First-principles data

Compound & Method & Result \\
\hline
R-3m Bi(01-12) on Pnnm RuSb2(110) & r2SCAN+rVV10 & shortest distance across the interface 3.00 Å; interfacial dipole -0.397 eV \\
R-3m PtCoO2(0001) on Pnma SrCaGe(001) & r2SCAN+rVV10 & shortest distance across the interface 2.42 Å; interfacial dipole 2.85 eV \\
cubic HfC(100) on top of triclinic Fe3Al2Si3(001) & r2SCAN+rVV10 & shortest distance across the interface 1.84 Å; interfacial dipole -0.31 eV \\
CsCl-type TbZn(100) on top of cubic InSb(110) & r2SCAN+rVV10 & shortest distance across the interface 2.97 Å; interfacial dipole -1.28 eV \\
delafossite PtCoO2(0001) on top of rhombohedral InGaZnO4(11-20) & r2SCAN+rVV10 & shortest distance across the interface 2.03 Å; interfacial dipole 0.57 eV \\
fcc Co(100) on top of cubic ZnSe(100) & r2SCAN+rVV10 & shortest distance across the interface 2.35 Å; interfacial dipole -1.87 eV \\
bcc Na(110) on top of hexagonal MgTe(10-10) & r2SCAN+rVV10 & shortest distance across the interface 3.06 Å; interfacial dipole -1.13 eV \\
α-Ta(110) on top of trigonal CaMg2As2(10-11) & r2SCAN+rVV10 & shortest distance across the interface 2.73 Å; interfacial dipole 2.56 eV \\
R-3m Sb(0001) on R-3c CaCO3(0001) & r2SCAN+rVV10 & shortest distance across the interface 2.84 Å; interfacial dipole 0.190 eV \\
tetragonal CdZnTe2(001) [zincblende (100)] on top of tetragonal AgLaOS(001) & r2SCAN+rVV10 & shortest distance across the interface 2.23 Å \\
Pbam Ru5Si3(010) on Fddd Sc2Se3(001) & r2SCAN+rVV10 & shortest distance across the interface 2.40 Å; interfacial dipole 0.04 eV \\
monoclinic Ta2Se3(10-1) on top of NaCl-type NaH(100) & r2SCAN+rVV10 & shortest distance across the interface 1.91 Å; interfacial dipole 1.93 eV \\
orthorhombic Ta5B6(010) on top of fcc Cu(100) & r2SCAN+rVV10 & shortest distance across the interface 2.01 Å \\
orthorhombic Cu2SnTe3(010) on top of zircon-type ZrSiO4(100) & r2SCAN+rVV10 & shortest distance across the interface 1.97 Å; interfacial dipole -0.20 eV \\
tetragonal ZrH2(101) on top of cubic Ge(100) & r2SCAN+rVV10 & shortest distance across the interface 2.40 Å; interfacial dipole -0.48 eV \\
cubic Cu3TaSe4(110) on top of tetragonal InGaAs2(112) [zincblende (110)] & r2SCAN+rVV10 & shortest distance across the interface 2.30 Å \\
rhombohedral Bi2Se3(0001) on top of hexagonal SrCuAs(0001) & r2SCAN+rVV10 & shortest distance across the interface 3.14 Å \\
cubic LaRh2(110) on top of orthorhombic AlGaN2(100) [wurtzite (11-20)] & r2SCAN+rVV10 & shortest distance across the interface 2.13 Å; interfacial dipole -1.08 eV \\
hexagonal Re(10-11) on top of orthorhombic TiP2S6(100) & r2SCAN+rVV10 & shortest distance across the interface 2.26 Å; interfacial dipole -0.18 eV \\
hexagonal CaIn2P2(0001) on top of cubic Ge(111) & r2SCAN+rVV10 & shortest distance across the interface 2.62 Å \\
R-3c LaAlO3(01-12) on Cmcm La3TaO7(100), fit 3 & r2SCAN+rVV10 & shortest distance across the interface 2.32 Å \\
P21/c Co2Al9(101) on P21/m TaSe3(10-1) & r2SCAN+rVV10 & shortest distance across the interface 2.30 Å; work function difference (Co2Al9 minus TaSe3) -1.03 eV \\
fcc Au(111) on top of cubic Rb2S(110), lattice match 2 & r2SCAN+rVV10 & shortest distance across the interface 2.50 Å; interfacial dipole 2.84 eV \\
monoclinic CoGe(100) on top of SiC(110) (F-43m) & r2SCAN+rVV10 & shortest distance across the interface 2.06 Å; interfacial dipole -0.336 eV \\
hcp Os(10-10) on top of tetragonal SnO(001) & r2SCAN+rVV10 & shortest distance across the interface 2.53 Å; interfacial dipole 0.847 eV \\
fcc Cu(110) on top of rhombohedral RbIO3(11-20) & r2SCAN+rVV10 & shortest distance across the interface 1.96 Å; interfacial dipole 0.85 eV \\
tetragonal BaTiO3(100) on top of half-Heusler DyNiSb(100) & r2SCAN+rVV10 & shortest distance across the interface 1.81 Å \\
orthorhombic Mo2C(111) on top of tetragonal Sr4As2O(001) & r2SCAN+rVV10 & shortest distance across the interface 2.55 Å; interfacial dipole 1.88 eV \\
cubic ZnGa2O4(100) on top of tetragonal PbTiO3(210) & r2SCAN+rVV10 & shortest distance across the interface 1.82 Å \\
bcc Mo(110) on top of monoclinic HfO2(10-1) & r2SCAN+rVV10 & shortest distance across the interface 2.01 Å; interfacial dipole 1.10 eV \\
tetragonal NbP(001) on top of orthorhombic Ag2O3(010) & r2SCAN+rVV10 & shortest distance across the interface 1.82 Å \\
hexagonal Ti(10-10) on top of cubic antiperovskite Ca3PN(110) & r2SCAN+rVV10 & shortest distance across the interface 1.87 Å; interfacial dipole 3.23 eV \\